{"formula": "tetragonal Ti2TaPb", "sg": "P4/mmm, no. 123", "xc": "TPSS", "unit cell volume [Å³]": 74.34, "number of formula units Z": 1, "volume per atom [Å³]": 18.59}